Simulation summary

[r²SCAN] ScTiRu2 in P4/mmm: Im ε_inter at ħω = 3 eV = 26, Im ε_inter at ħω = 5 eV = 13
[r²SCAN] LaRu2Sb2 in P4/nmm: Im ε_inter at ħω = 0.5 eV = 52, Im ε_inter at ħω = 0.75 eV = 40, Im ε_inter at ħω = 1 eV = 27, Im ε_inter at ħω = 1.25 eV = 20, Im ε_inter at ħω = 1.5 eV = 20, Im ε_inter at ħω = 2 eV = 16
[r2SCAN+rVV10] Au4Bi3Sb in Pm-3m: Im ε_inter at ħω = 0.5 eV = 71, Im ε_inter at ħω = 0.75 eV = 21, Im ε_inter at ħω = 1 eV = 13, Im ε_inter at ħω = 1.25 eV = 21, Im ε_inter at ħω = 1.5 eV = 26, Im ε_inter at ħω = 2 eV = 27
[r²SCAN] damiaoite (PtIn2): Im ε_inter at ħω = 0.5 eV = 30, Im ε_inter at ħω = 0.75 eV = 26, Im ε_inter at ħω = 1 eV = 23, Im ε_inter at ħω = 1.25 eV = 15, Im ε_inter at ħω = 1.5 eV = 7.1, Im ε_inter at ħω = 2 eV = 4.4
[r²SCAN] Sr2Au3Sn in Pmm2: Im ε_inter at ħω = 0.5 eV = 22, Im ε_inter at ħω = 0.75 eV = 23, Im ε_inter at ħω = 1 eV = 27, Im ε_inter at ħω = 1.25 eV = 25, Im ε_inter at ħω = 1.5 eV = 18, Im ε_inter at ħω = 2 eV = 11
[r2SCAN+rVV10] Y5SbTe4 in I4/mmm: Im ε_inter at ħω = 0.5 eV = 30, Im ε_inter at ħω = 0.75 eV = 14, Im ε_inter at ħω = 1 eV = 9.1, Im ε_inter at ħω = 1.25 eV = 9.6, Im ε_inter at ħω = 1.5 eV = 8.2, Im ε_inter at ħω = 2 eV = 4.2
[r²SCAN] PtSc4Se2S in P2/m: Im ε_inter at ħω = 0.5 eV = 50, Im ε_inter at ħω = 0.75 eV = 25, Im ε_inter at ħω = 1 eV = 12, Im ε_inter at ħω = 1.25 eV = 9.0, Im ε_inter at ħω = 1.5 eV = 8.6, Im ε_inter at ħω = 2 eV = 9.1
[r²SCAN] BaAuZn2Ga in Imm2: Im ε_inter at ħω = 0.5 eV = 57, Im ε_inter at ħω = 0.75 eV = 39, Im ε_inter at ħω = 1 eV = 50, Im ε_inter at ħω = 1.25 eV = 33, Im ε_inter at ħω = 1.5 eV = 26, Im ε_inter at ħω = 2 eV = 16
[r²SCAN] Ni8AlSi2 in Immm: Im ε_inter at ħω = 0.5 eV = 70, Im ε_inter at ħω = 0.75 eV = 57, Im ε_inter at ħω = 1 eV = 52, Im ε_inter at ħω = 1.25 eV = 41, Im ε_inter at ħω = 1.5 eV = 34, Im ε_inter at ħω = 2 eV = 18
[r²SCAN] CrFeIr6 in P4/mmm: Im ε_inter at ħω = 0.5 eV = 166, Im ε_inter at ħω = 0.75 eV = 90, Im ε_inter at ħω = 1 eV = 61, Im ε_inter at ħω = 1.25 eV = 55, Im ε_inter at ħω = 1.5 eV = 45, Im ε_inter at ħω = 2 eV = 40
[r²SCAN] LaSc2Zn3 in P4/mmm: Im ε_inter at ħω = 0.5 eV = 73, Im ε_inter at ħω = 0.75 eV = 27, Im ε_inter at ħω = 1 eV = 22, Im ε_inter at ħω = 1.25 eV = 23, Im ε_inter at ħω = 1.5 eV = 21, Im ε_inter at ħω = 2 eV = 19
[r²SCAN] SrPtZn4 in P-6m2: Im ε_inter at ħω = 3 eV = 7.5, Im ε_inter at ħω = 5 eV = 5.6
[r²SCAN] La2Cd3Sn3 in Pmmm: Im ε_inter at ħω = 3 eV = 8.8, Im ε_inter at ħω = 5 eV = 7.5
[r²SCAN] Zr4GaP in P4/mcc: Im ε_inter at ħω = 3 eV = 12, Im ε_inter at ħω = 5 eV = 8.8
[r²SCAN] TaRhGe in P-6m2: Im ε_inter at ħω = 3 eV = 20, Im ε_inter at ħω = 5 eV = 14
[r²SCAN] La2MgNi3As4 in P-4m2: Im ε_inter at ħω = 3 eV = 12, Im ε_inter at ħω = 5 eV = 9.7
[r²SCAN] NiPdGa in Pnma: Im ε_inter at ħω = 3 eV = 11, Im ε_inter at ħω = 5 eV = 7.1
[r²SCAN] Hf3NbPd2 in P4/mmm: Im ε_inter at ħω = 0.5 eV = 70, Im ε_inter at ħω = 0.75 eV = 51, Im ε_inter at ħω = 1 eV = 44, Im ε_inter at ħω = 1.25 eV = 32, Im ε_inter at ħω = 1.5 eV = 29, Im ε_inter at ħω = 2 eV = 14
[r²SCAN] La2Au3GaGe4 in P-4m2: Im ε_inter at ħω = 0.5 eV = 113, Im ε_inter at ħω = 0.75 eV = 63, Im ε_inter at ħω = 1 eV = 34, Im ε_inter at ħω = 1.25 eV = 26, Im ε_inter at ħω = 1.5 eV = 25, Im ε_inter at ħω = 2 eV = 23
[r²SCAN] Ti3Nb2B6 in Cmmm: Im ε_inter at ħω = 0.5 eV = 39, Im ε_inter at ħω = 0.75 eV = 29, Im ε_inter at ħω = 1 eV = 23, Im ε_inter at ħω = 1.25 eV = 22, Im ε_inter at ħω = 1.5 eV = 22, Im ε_inter at ħω = 2 eV = 21
[r²SCAN] CaAg4Ga2 in P4_2/mnm: Im ε_inter at ħω = 3 eV = 7.0, Im ε_inter at ħω = 5 eV = 5.0
[r²SCAN] CaAu5Zn in I-4m2: Im ε_inter at ħω = 3 eV = 6.7, Im ε_inter at ħω = 5 eV = 5.6
[r²SCAN] LaCo2Al in P6_3/mmc: Im ε_inter at ħω = 0.5 eV = 30, Im ε_inter at ħω = 0.75 eV = 40, Im ε_inter at ħω = 1 eV = 37, Im ε_inter at ħω = 1.25 eV = 38, Im ε_inter at ħω = 1.5 eV = 23, Im ε_inter at ħω = 2 eV = 15
[r²SCAN] Ti3MoGa4 in Pmn21: Im ε_inter at ħω = 3 eV = 19, Im ε_inter at ħω = 5 eV = 11
[r²SCAN] BaY2In3 in P4/mmm: Im ε_inter at ħω = 0.5 eV = 25, Im ε_inter at ħω = 0.75 eV = 38, Im ε_inter at ħω = 1 eV = 35, Im ε_inter at ħω = 1.25 eV = 28, Im ε_inter at ħω = 1.5 eV = 25, Im ε_inter at ħω = 2 eV = 19
[r²SCAN] La3Cu2In9 in Immm: Im ε_inter at ħω = 3 eV = 16, Im ε_inter at ħω = 5 eV = 6.1
[r²SCAN] Sr2Cu4Zn3Ga in P-4m2: Im ε_inter at ħω = 3 eV = 4.5, Im ε_inter at ħω = 5 eV = 3.8
[r²SCAN] La2AuAl in P4/mmm: Im ε_inter at ħω = 0.5 eV = 29, Im ε_inter at ħω = 0.75 eV = 33, Im ε_inter at ħω = 1 eV = 32, Im ε_inter at ħω = 1.25 eV = 37, Im ε_inter at ħω = 1.5 eV = 35, Im ε_inter at ħω = 2 eV = 22
[r²SCAN] Lu3Mn3Ga2Si in P-62m: Im ε_inter at ħω = 0.5 eV = 33, Im ε_inter at ħω = 0.75 eV = 32, Im ε_inter at ħω = 1 eV = 29, Im ε_inter at ħω = 1.25 eV = 29, Im ε_inter at ħω = 1.5 eV = 28, Im ε_inter at ħω = 2 eV = 20
[r²SCAN] BaMgAgSn2 in I-4m2: Im ε_inter at ħω = 3 eV = 13, Im ε_inter at ħω = 5 eV = 5.9
[r²SCAN] MoCr2Ge in P4_2/mmc: Im ε_inter at ħω = 3 eV = 21, Im ε_inter at ħω = 5 eV = 11
[r2SCAN+rVV10] Ba3RhBi in Pm-3m: Im ε_inter at ħω = 3 eV = 10, Im ε_inter at ħω = 5 eV = 6.1